Q: What does RPBE give for cubic Laves phase ScNi2?
A: The spin magnetic moment of Sc is 0.00 μB and the spin magnetic moment of Ni is 0.00 μB.

Task: estimate the HSE06 + SOC result for electrons in Ag2In2SeS3 (C2).
Answer: thermoelectric power at 600 K and a carrier density of 1e+18 cm⁻³ -344 uV/K, thermoelectric power at 600 K and a carrier density of 1e+19 cm⁻³ -163 uV/K and thermoelectric power at 600 K and a carrier density of 1e+20 cm⁻³ -52 uV/K

Task: estimate the r2SCAN+rVV10 result for CsRbWMo2Tc3Sb3Se3 (No. 11).
Answer: heat of formation -0.5 eV per atom

Q: What does r2SCAN give for Na3Ca2ReO6 (No. 12)?
A: The hole effective mass at 18 degrees from the crystallographic c direction is 32 m0.

Q: What does r2SCAN give for La3Rh4Ga4 (C2/m)?
A: The Im ε_inter at ħω = 0.5 eV is 71, the Im ε_inter at ħω = 0.75 eV is 51, the Im ε_inter at ħω = 1 eV is 42, the Im ε_inter at ħω = 1.25 eV is 31, the Im ε_inter at ħω = 1.5 eV is 23 and the Im ε_inter at ħω = 2 eV is 19.

Q: What does r2SCAN+U give for Mg2Nb2VO8 (No. 15)?
A: The shear modulus is 67.5 GPa, the modulus of elasticity is 176 GPa, the Poisson's ratio is 0.31, the crystal density is 4.72 g/cm³, the bulk modulus B is 149 GPa and the AU is 0.26.

Task: estimate the r2SCAN result for SrPd2As (No. 62).
Answer: principal EFG component Vzz at the Sr site 4.03 ×10²¹ V/m², η of the EFG at Sr 0.40, absolute value of eQV_zz/h at the strontium nucleus 29.7 MHz, frequency of the uppermost Sr NQR line 4.89 MHz, principal EFG component Vzz at the As site -8.67 ×10²¹ V/m² and η of the EFG at As 0.96

Task: estimate the B3LYP result for InAl5As3P3 (P3m1) (-1.5% uniaxial strain along [11-20]).
Answer: calculated smallest direct gap 2.367 eV

Q: What does r2SCAN give for Ba2PtZn2 (No. 12)?
A: The average Bader charge of Ba is 1.16 e, the average Bader charge of Pt is -1.43 e and the average Bader charge of Zn is -0.44 e.

Q: What does r2SCAN+U give for Li4V3OF11 (No. 1)?
A: The crystal density is 3.36 g/cm³ and the decomposition energy ΔEd (compound minus competing phases) is 38 meV atom⁻¹.

Task: estimate the r2SCAN + SOC result for rock-salt PbTe.
Answer: valence-band spin splitting Δv 0.00 meV, linear-in-k valence-band spin-splitting parameter 0.00 eV Å, conduction band spin-splitting energy 0.00 meV and spin-splitting strength α in the conduction band 0.00 eV Å

Task: estimate the r2SCAN result for Au4InP10 (No. 160).
Answer: Im ε_inter at ħω = 3 eV 15 and Im ε_inter at ħω = 5 eV 12